First-principles data

| compound | symmetry | method | unit cell volume (3 atoms) [Å³] | volume per atom [Å³] |
|---|---|---|---|---|
| trigonal selenium | P3₂21, trigonal | PBE0 | 99.15 | 33.05 |